Computed values

We ran r2SCAN meta-GGA on PbHg2O4 (C2/m) and found that its bulk modulus B0 is 94 GPa.
When rhombohedral BaPd12Ge6 (R-3m) is calculated with r2SCAN meta-GGA, the interband imaginary permittivity ε″ at 0.5 eV is 73, the interband imaginary permittivity ε″ at 0.75 eV is 42, the interband imaginary permittivity ε″ at 1 eV is 26, the interband imaginary permittivity ε″ at 1.25 eV is 21, the interband imaginary permittivity ε″ at 1.5 eV is 18 and the interband imaginary permittivity ε″ at 2 eV is 19.
When hole-type charge carriers in cubic La3YO6 (Ia-3) is calculated with HSE06+SOC, the S (300 K, doping 1e+18 cm⁻³) is 549 μV K⁻¹, the S (300 K, doping 1e+19 cm⁻³) is 353 μV K⁻¹, the S (300 K, doping 1e+20 cm⁻³) is 174 μV K⁻¹ and the S (300 K, doping 1e+21 cm⁻³) is 59 μV K⁻¹.
When tetragonal W2MnPtNi2 (P4mm) ((100) in-plane biaxial strain of +0.8%) is calculated with PET-OMat-S (machine-learned potential), the volume is 13.6 Å³ per atom.